At the r²SCAN+rVV10 level, La3PtNTe [P2_1/m] shows a unit-cell volume (12 atoms) of 365.8 Å³ and a volume per atom of 30.48 Å³. According to PBE, galena (PbS) has a unit-cell volume of 216.9 Å³, a number of formula units Z of 4 and a volume per atom of 27.12 Å³. According to r²SCAN, WS3 [Pm-3m] has a unit-cell volume (Z = 1) of 101.6 Å³. At the PBE level, In2PCl [Pmn2_1] shows a unit-cell volume of 208.8 Å³ and a number of atoms in the cell of 8. According to PBEsol, RuCo2Si6 [P-3m1] has a unit-cell volume (Z = 1) of 119.1 Å³. According to PBE+U, Li2V3NbO8 [Cc] has a unit-cell volume of 611.0 Å³ and a number of formula units Z of 4. According to r²SCAN, Cs2HgSnSe2S2 [C2/c] has a unit-cell volume (64 atoms) of 2216 Å³ and a volume per atom of 34.63 Å³. According to PET-OMat-S (machine-learned potential), LaYPt4Ni6 [Immm] has a unit-cell volume (Z = 2) of 383.1 Å³.